Calculated properties

With DFT (r2SCAN), we obtain for VIrAl2 in No. 123 a real permittivity ε′ at 633 nm of 0.35 and an ε″(633 nm) of 34.
With DFT (r2SCAN), we obtain for Y2Ni4Ga3 in No. 64 a product of resistivity and electron mean free path along the least favourable axis of 18.0 ×10⁻¹⁶ Ω m².
Calculations on BaSmCuTeSe2 in No. 63 with r2SCAN+rVV10 (remark: 4f levels left out) yield a calculated energy gap of 0.94 eV.
Calculations on the SnS(100) (Pnma)/BeTe(110) (F-43m) heterojunction with r2SCAN+rVV10 with HSE06 band edges yield an Ev(SnS) - Ev(BeTe) of 0.62 eV and an Ec(SnS) - Ec(BeTe) of -0.54 eV.
Calculations on Cs2SiH5F in I4mm with DFT (r2SCAN) yield a V/N of 17.8 Å³ per atom.
With r2SCAN+rVV10, we obtain for amorphous Al38K25Ca21Si16 oxide (remark: a learned potential made the glass) an electronic dielectric constant of 2.53 and a static dielectric constant ε0 of 8.34.
Calculations on Ca3LaSn2 in Pmc21 with DFT (r2SCAN) yield a volume magnetization μ0M of 0.058 T and a spin polarization of the density of states at the Fermi level of 90 %.
Calculations on RbNdTe2 in R-3m (at 300 K) with r2SCAN+rVV10 yield a κ_lat (a axis) of 2.9 W/m-K, a κL along b of 2.9 W/m-K and a κL along c of 1.9 W/m-K.
Calculations on La2ZnAl7 in No. 115 with DFT (r2SCAN) yield an avg. Bader charge (La) of 1.34 e and an avg. Bader charge (Zn) of -0.85 e.
Calculations on Rb2CaEuSb2 in P-4m2 with r2SCAN+rVV10 yield a root mean square atomic displacement (Rb, ∥ c, 298 K) of 0.158 Å, an rms displacement of Rb perpendicular to c at 298 K of 0.212 Å, a root mean square atomic displacement (Ca, ∥ c, 298 K) of 0.147 Å, an rms displacement of Ca perpendicular to c at 298 K of 0.121 Å, a root mean square atomic displacement (Eu, ∥ c, 298 K) of 0.145 Å and an rms displacement of Eu perpendicular to c at 298 K of 0.118 Å.
Calculations on ZrGeSiN4 in No. 74 with MACE-MPA-0 (machine-learned potential) yield a V/N of 11.0 Å³ per atom.
Calculations on La3Ir2Al4 in No. 12 with DFT (r2SCAN) yield a color coordinate L* of 78, a color coordinate a* of 2, a CIELAB b* of 2 and a C*ab of 3.